TiSi2C3 (P3m1) was studied in DFT-PBE, where its unit cell volume (Z = 2) equals 136.5 Å³ and its volume per atom equals 11.38 Å³.
delafossite CoO2Pd (R-3m) was studied in MACE-MPA-0 (machine-learned potential), where its unit cell volume (hexagonal axes) equals 131.9 Å³, its number of atoms in the cell equals 12 and its volume per atom equals 10.99 Å³.
Within DFT-r2SCAN, the Tc-Be compound TcBe3 (Pm-3m) is found to have a unit cell volume of 38.36 Å³ and a number of atoms in the cell of 4.
Al3AsP2 (Pmn2_1) was studied in DFT (LDA), where its unit cell volume equals 249.9 Å³, its number of formula units Z equals 2 and its volume per atom equals 20.82 Å³.
MgNi2Sb (Fm-3m) was studied in DFT-r2SCAN, where its unit cell volume equals 228.2 Å³ and its number of atoms in the cell equals 16.
Within DFT-PBEsol, the palladium nickel silicide PdNiSi2 (P2_1) is found to have a unit cell volume of 101.0 Å³ and a number of atoms in the cell of 8.
CsAgBiCl6 (C2) was studied in r²SCAN+rVV10, where its unit cell volume equals 626.6 Å³, its number of atoms in the cell equals 18 and its volume per atom equals 34.81 Å³.
C16 Zr2Ni (I4/mcm) was studied in DFT-r2SCAN, where its unit cell volume (Z = 4) equals 219.7 Å³.
SrCaSe2S2 (Pnc2) was studied in DFT-r2SCAN, where its unit cell volume equals 292.3 Å³ and its number of formula units Z equals 2.
ordered TlAlPSb0.75As0.25 (P3m1) was studied in DFT-PBE, where its unit cell volume equals 451.8 Å³ and its number of atoms in the cell equals 16.
Within DFT-PBEsol, the Pt-Pd compound Pt4Pd (R-3m) is found to have a unit cell volume (hexagonal axes) of 223.8 Å³, a number of formula units Z of 3 and a volume per atom of 14.92 Å³.
the strontium lanthanum antimonide Sr3La2Sb4 (P2_12_12_1) was studied in DFT-r2SCAN, where its unit cell volume equals 1275 Å³, its number of formula units Z equals 4 and its volume per atom equals 35.42 Å³.
Within MACE-MPA-0 (machine-learned potential), In6NSb5 (P31m) is found to have a unit cell volume (Z = 1) of 377.2 Å³ and a volume per atom of 31.43 Å³.
the Nb-Ni compound NbNi2 (Fd-3m) was studied in SG4, where its unit cell volume (24 atoms) equals 301.0 Å³.
titanium oxynitrate (TiO(NO3)2) (P2_1/m) was studied in r²SCAN+rVV10, where its unit cell volume equals 240.2 Å³ and its number of atoms in the cell equals 20.
Within rev-vdW-DF2, B1 indium monophosphide is found to have a unit cell volume of 167.9 Å³ and a number of atoms in the cell of 8.